Calculations on Zr2AlC MAX phase in P63/mmc with r²SCAN yield an average net Bader charge per Zr atom of 1.58 e, an average net Bader charge per Al atom of -0.96 e and an average net Bader charge per C atom of -2.19 e.
With r²SCAN+rVV10, we obtain for CsBiZnTe₃ in Cmcm, No. 63 an average net Bader charge per Cs atom of 0.78 e, an average net Bader charge per Bi atom of 0.89 e, an average net Bader charge per Zn atom of 0.55 e and an average net Bader charge per Te atom of -0.74 e.
Calculations on Ni₂Pt₃Zn₄ in C2/m, No. 12 with r²SCAN yield an average net Bader charge per Ni atom of 0.12 e, an average net Bader charge per Pt atom of -0.77 e and an average net Bader charge per Zn atom of 0.52 e.
Calculations on LiPd₆Be₅ in Immm, No. 71 with r²SCAN yield an average net Bader charge per Li atom of 0.83 e, an average net Bader charge per Pd atom of -1.39 e and an average net Bader charge per Be atom of 1.51 e.
Calculations on LiRhSn₄ in I4/mcm, No. 140 with r²SCAN yield an average net Bader charge per Li atom of 0.86 e, an average net Bader charge per Rh atom of -1.02 e and an average net Bader charge per Sn atom of 0.04 e.
Calculations on Th₇Fe₃ in P6₃mc, No. 186 with r²SCAN yield an average net Bader charge per Th atom of 0.60 e and an average net Bader charge per Fe atom of -1.41 e.
With r²SCAN, we obtain for Cs₂KAg₂F₇ in I4/mmm, No. 139 an average net Bader charge per Cs atom of 0.91 e, an average net Bader charge per K atom of 0.91 e, an average net Bader charge per Ag atom of 1.20 e and an average net Bader charge per F atom of -0.73 e.
Calculations on Li₂LaGdF₈ in I4̄, No. 82 with r²SCAN yield an average net Bader charge per Li atom of 0.92 e, an average net Bader charge per La atom of 2.38 e, an average net Bader charge per Gd atom of 2.36 e and an average net Bader charge per F atom of -0.82 e.
Calculations on Y₄AgSeS₂ in P2/m, No. 10 with r²SCAN yield an average net Bader charge per Ag atom of -1.79 e, an average net Bader charge per Y atom of 1.71 e, an average net Bader charge per Se atom of -1.61 e and an average net Bader charge per S atom of -1.71 e.
With r²SCAN, we obtain for FePd₆Bi in Fm3̄m, No. 225 an average net Bader charge per Fe atom of 0.79 e, an average net Bader charge per Pd atom of -0.26 e and an average net Bader charge per Bi atom of 0.79 e.
Calculations on La8CuGe5 in I-4 with r²SCAN yield an average net Bader charge per La atom of 1.34 e, an average net Bader charge per Cu atom of -1.40 e and an average net Bader charge per Ge atom of -1.86 e.
With r²SCAN, we obtain for Y₅Ni₂Sb in I4/mcm, No. 140 an average net Bader charge per Y atom of 1.32 e, an average net Bader charge per Ni atom of -2.13 e and an average net Bader charge per Sb atom of -2.21 e.
With r²SCAN+rVV10, we obtain for RbNaTl₂Br₈ in I4̄, No. 82 an average net Bader charge per Rb atom of 0.84 e, an average net Bader charge per Na atom of 0.90 e, an average net Bader charge per Tl atom of 1.12 e and an average net Bader charge per Br atom of -0.50 e.
Calculations on Co₂Ni₃Pd in R3̄m, No. 166 with r²SCAN yield an average net Bader charge per Co atom of 0.19 e, an average net Bader charge per Ni atom of 0.02 e and an average net Bader charge per Pd atom of -0.44 e.
Calculations on Ba₅In₂Bi₆ in Pbam, No. 55 with r²SCAN+rVV10 yield an average net Bader charge per Ba atom of 1.27 e, an average net Bader charge per In atom of 0.19 e and an average net Bader charge per Bi atom of -1.13 e.
Calculations on Sc₃Zr₃RhTe₂ in P6̄2m, No. 189 with r²SCAN yield an average net Bader charge per Sc atom of 1.30 e, an average net Bader charge per Zr atom of 0.82 e, an average net Bader charge per Rh atom of -2.79 e and an average net Bader charge per Te atom of -1.78 e.
Calculations on K₂HgPt(CN)₆·2H₂O in P2₁/c, No. 14 with r²SCAN+rVV10 yield an average net Bader charge per K atom of 0.89 e, an average net Bader charge per Hg atom of 0.86 e, an average net Bader charge per Pt atom of 0.61 e, an average net Bader charge per C atom of 0.88 e, an average net Bader charge per O atom of -1.23 e and an average net Bader charge per N atom of -1.41 e.
Calculations on YSc₃Mg₃ in P6₃/m, No. 176 with r²SCAN yield an average net Bader charge per Y atom of 0.42 e.
With r²SCAN, we obtain for Fe5Si3 in Im-3m an average net Bader charge per Fe atom of -0.22 e and an average net Bader charge per Si atom of 0.36 e.
Calculations on InSn₂Se₃ in I4/mmm, No. 139 with r²SCAN+rVV10 yield an average net Bader charge per In atom of 0.87 e, an average net Bader charge per Sn atom of 0.92 e and an average net Bader charge per Se atom of -0.90 e.
Calculations on YIr₄Ge₆ in I4̄2m, No. 121 with r²SCAN yield an average net Bader charge per Y atom of 1.85 e, an average net Bader charge per Ir atom of -0.99 e and an average net Bader charge per Ge atom of 0.35 e.
Calculations on hexagonal BaVSe₃ with r²SCAN yield an average net Bader charge per Ba atom of 1.53 e, an average net Bader charge per V atom of 1.42 e and an average net Bader charge per Se atom of -0.98 e.
Calculations on Sm₂ReC₂ in Pnma, No. 62 with r²SCAN yield an average net Bader charge per Sm atom of 1.55 e, an average net Bader charge per Re atom of 0.15 e and an average net Bader charge per C atom of -1.63 e.
With r²SCAN+rVV10, we obtain for La₅AsSe₄ in I4/mmm, No. 139 an average net Bader charge per La atom of 1.57 e, an average net Bader charge per As atom of -1.78 e and an average net Bader charge per Se atom of -1.52 e.